formula  symmetry  theory  total magnetic moment per formula unit [μB]
tetragonal KVMoF₆  P4₂/mmc, no. 131  r²SCAN+U  0.00